First-principles data

Within DFT-PBEsol, AgBC4N4 [P-43m] (-3% uniaxial strain along [001]) is found to have a calculated direct band gap of 4.192 eV.
RbBrF [I4/mmm] (in the RbClF lattice) was studied in M06-2X, where its calculated direct band gap equals 6.729 eV.
Within B3LYP+SOC, stannite Cu2CdSiTe4 (under biaxial strain of +1.5% in the (001) plane, other dimensions fixed) is found to have a calculated direct band gap of 1.037 eV, an energy relative to the unstrained structure of 3.847 meV atom⁻¹ and an average in-plane stress (σ_xx + σ_yy)/2 (tensile > 0) of 1.330 GPa.
Al2S3 (aluminium sulphide) [I4_1md] (in the Al2Se3 lattice) was studied in DFT-r2SCAN, where its calculated direct band gap equals 3.618 eV. Experimentally, unstrained Al2S3 (P61) has a band gap of 4.1 eV.